LiCl·H$_{2}$O in Cmcm, No. 63 / r2SCAN+D3 / total magnetic moment 0.00 μB per formula unit
La2YIrO7 in Ama2 / r²SCAN (remark: another spin order may be lower) / net moment 2.00 μB per formula unit
CoRu$_{2}$ in P$\bar{3}$m1, No. 164 / GGA-PBEsol (remark: other calculations of this phase find no net moment) / total magnetic moment 0.92 μB per formula unit
Ba$_{2}$IIrNi in P$\bar{6}$m2, No. 187 / r2SCAN+rVV10 / net magnetic moment 0.00 μB/formula unit
Pr12Ni6Tl in Im-3 / r²SCAN (remark: 4f moments left out) / net magnetic moment 0.00 μB/formula unit
Ga$_{2}$H$_{3}$Mg$_{3}$Ni$_{5}$ in Pmmm, No. 47 / r²SCAN / total magnetic moment 0.00 μB per formula unit
In2AlSb3 in Imm2 / r2SCAN+rVV10 / net magnetic moment 0.00 μB/formula unit
MAX-phase CGaTa$_{2}$ / r²SCAN / net magnetic moment 0.00 μB/formula unit
RbEuS2 in R-3m / HISS / total spin moment 6.0 μB/formula unit
PaNiAg4 in Cmcm / r²SCAN (remark: the magnetic order is undecided) / magnetic moment per formula unit 0.27 μB
HMnO$_{2}$ in Cmcm, No. 63 / r²SCAN (remark: another spin order may be lower) / net moment 4.0 μB per formula unit
GeSnV in Fdd2, No. 43 / GGA-PBEsol (remark: another spin order may be lower) / net magnetic moment 0.71 μB/formula unit
Co$_{4}$RhV in F$\bar{4}$3m, No. 216 / LDA (remark: doubtful; another spin order may be lower) / total magnetic moment 5.22 μB per formula unit
Co$_{2}$FeNi in P4/mmm, No. 123 / GGA-PBE / total magnetic moment 6.39 μB/formula unit
AgMnPd$_{4}$ in P$\bar{1}$, No. 2 / HSE12s / net magnetic moment 0.00 μB/formula unit
hafnium disilicide in P6$_{2}$22, No. 180 / r²SCAN / total spin moment per formula unit 0.00 μB
CaHgO2 in R-3m / r2SCAN+rVV10 / magnetic moment 0.00 μB/formula unit
Eu2InN in Cmcm / r²SCAN / magnetic moment 0.00 μB per formula unit
cerium phosphide in Fm$\bar{3}$m, No. 225 / r²SCAN (remark: the magnetic order is undecided) / magnetic moment 0.91 μB per formula unit
CaCo2O4 in Pmmn / r2SCAN+U / total magnetic moment per formula unit 0.00 μB
Pt7Ga3 in Pmc21 / GGA-PBE / magnetic moment 0.00 μB/formula unit
Pt3Sb in I4/mmm / r²SCAN / total spin moment 0.00 μB/formula unit
O$_{2}$P$_{4}$S$_{6}$ in C2/c, No. 15 / r2SCAN+D4 / magnetic moment 0.00 μB/formula unit
Mo$_{7}$Ti in P4/mmm, No. 123 / r²SCAN / total magnetic moment 0.00 μB/formula unit
Co$_{2}$CuTi in P4/mmm, No. 123 / GGA-PBEsol / magnetic moment 0.69 μB per formula unit
FeMg$_{14}$O$_{32}$Si$_{8}$Zn in P$\bar{1}$, No. 2 / r2SCAN+U (remark: the magnetic order is undecided) / total magnetic moment 4.00 μB per formula unit
Ca$_{2}$Cu$_{17}$ in R$\bar{3}$m, No. 166 / r²SCAN / net magnetic moment per formula unit 0.00 μB
zircon-type gadolinium chromate(V) / r2SCAN+U / net magnetic moment per formula unit 8.00 μB
CuGeSi$_{2}$Sr$_{2}$ in Fmmm, No. 69 / GGA-PBEsol / magnetic moment 0.00 μB per formula unit
Gd$_{2}$MnNi$_{2}$ in Immm, No. 71 / r²SCAN (remark: another spin order may be lower) / total spin moment per formula unit 11.13 μB
MnPd3O4 in Cmmm / r2SCAN+U / total spin moment 0.00 μB per formula unit
Fe2Co2Ge in R-3m / r²SCAN / magnetic moment 8.14 μB/formula unit